Calculated properties

| formula | symmetry | functional | result |
|---|---|---|---|
| Na₃VO₄ | R3c, rhombohedral | DFT (r2SCAN) | cell volume V (hexagonal axes, 48 atoms) 666.2 Å³ |
| LaHgSn₂P₂ | P3̄m1, trigonal | DFT (r2SCAN) | cell volume V (Z = 1) 159.9 Å³ |
| wurtzite MgTe | P6₃mc, hexagonal | MS0 | cell volume V 136.1 Å³; number of atoms in the cell 4; volume per atom 34.03 Å³ |
| BaNa2Mg | Fm-3m | hybrid DFT (HSE06) | cell volume V 615.4 Å³; number of formula units Z 4; volume per atom 38.46 Å³ |
| CaVC | P4/nmm | DFT (r2SCAN) | cell volume V (Z = 2) 104.4 Å³ |
| In₄As₂NP | Cm, monoclinic | DFT-LDA | cell volume V (16 atoms) 374.2 Å³; volume per atom 23.39 Å³ |
| InGa₄AlNP₅ | Cm, monoclinic | DFT (r2SCAN) | cell volume V 465.9 Å³; number of atoms in the cell 24; volume per atom 19.41 Å³ |
| Gd2O3 | C2/m | DFT (r2SCAN) | cell volume V 718.0 Å³; number of atoms in the cell 50; volume per atom 14.36 Å³ |
| Mn₅Ni₆P₆ | I4/mmm, tetragonal | r²SCAN+rVV10 | cell volume V (34 atoms) 417.9 Å³ |
| CSi11 | C2 | r²SCAN+rVV10 | cell volume V 432.2 Å³; number of atoms in the cell 24 |
| Sc₂MgSe₄ | R3m, rhombohedral | DFT (r2SCAN) | cell volume V (hexagonal axes, Z = 3) 551.8 Å³ |
| Sc₂Co₃Ir₃B₄ | Cmmm, orthorhombic | DFT (PBEsol) | cell volume V 275.1 Å³; number of formula units Z 2 |
| CsH₄F₅ | I4₁/a, tetragonal | DFT (r2SCAN) | cell volume V 620.0 Å³; number of atoms in the cell 40 |
| Pt₂Ni₂Ru₃Rh | I4mm, tetragonal | SevenNet-0 (machine-learned potential) | cell volume V (Z = 2) 220.1 Å³ |
| InSi₂Sb | I4̄2d, tetragonal | r²SCAN+rVV10 | cell volume V 433.8 Å³; number of atoms in the cell 16 |
| C14 Laves phase Mo₂Ni₃Si | - | DFT (PBE) | cell volume V 146.8 Å³; number of formula units Z 2 |
| AlGe8Sb | Pmn21 | r²SCAN+rVV10 | cell volume V 477.6 Å³; number of formula units Z 2 |
| L12 MgAg₃ | - | DFT (PBE) | cell volume V 72.04 Å³; number of formula units Z 1 |
| 2H-TaS₂ | - | r²SCAN+D3(BJ) | cell volume V 115.5 Å³; number of formula units Z 2 |
| Ga₄AlN₄P | R3m, rhombohedral | DFT (r2SCAN) | cell volume V (hexagonal axes) 382.9 Å³; number of atoms in the cell 30 |
| Hg₄SSe₃ | Pm, monoclinic | PET-MAD-S 1.6 (machine-learned potential) | cell volume V 231.0 Å³; number of formula units Z 1; volume per atom 28.87 Å³ |
| ThSn6Ru4Te6 | R-3 | DFT (PBEsol) | cell volume V (hexagonal axes, Z = 6) 2489 Å³ |
| Ru₄AlSi₃ | Im3̄m, cubic | PET-OMAD-S (machine-learned potential) | cell volume V 198.4 Å³; number of atoms in the cell 16; volume per atom 12.40 Å³ |
| Li₄AgI₅ | R3m, rhombohedral | vdW-DF-C09 | cell volume V (hexagonal axes) 997.0 Å³; number of formula units Z 3; volume per atom 33.23 Å³ |
| Li₄ZrCO₆ | C2, monoclinic | r²SCAN+rVV10 | cell volume V (Z = 2) 255.8 Å³ |
| Ir2MnAl | P4/mmm | DFT (r2SCAN) | cell volume V (Z = 1) 54.56 Å³; volume per atom 13.64 Å³ |
| Ga₄NPAs₂ | Pmm2, orthorhombic | PBE+D3(BJ) | cell volume V (Z = 1) 171.0 Å³ |
| wurtzite CdTe | P6₃mc, hexagonal | DFT (PBEsol) | cell volume V 136.9 Å³; number of atoms in the cell 4 |
| La₂YAg | I4/mmm, tetragonal | DFT (PBEsol) | cell volume V (Z = 4) 461.4 Å³ |
| WPt₄Ni₃ | I4/mmm, tetragonal | PET-OMat-S (machine-learned potential) | cell volume V 222.4 Å³; number of atoms in the cell 16 |
| Sc₅Al₂Te₂ | Cmce, orthorhombic | DFT (r2SCAN) | cell volume V (36 atoms) 820.4 Å³ |
| CdSnAt₄ | P2₁/m, monoclinic | rVV10 | cell volume V (12 atoms) 499.9 Å³ |